Calculated properties

Within DFT (r2SCAN), orthorhombic Ba2BiZnO5 (Cmc21) is found to have a Ba 5d PDOS at EF (states/eV/Ba atom) of 0.029, a Bi 6s PDOS at EF (states/eV/Bi atom) of 0.31, a Bi 6p PDOS at EF (states/eV/Bi atom) of 0.007, a Zn 3d PDOS at EF (states/eV/Zn atom) of 0.011 and an O 2p PDOS at EF (states/eV/O atom) of 0.20.